| Formula | Space group | Case | Functional | Lattice heat capacity at 298 K from HSE06 harmonic phonons [J/(mol K)] |
|---|---|---|---|---|
| Sr2Cu7O9 | P4_2/mmc, no. 131 | element: Sr | HSE06, harmonic, at constant volume | 364 |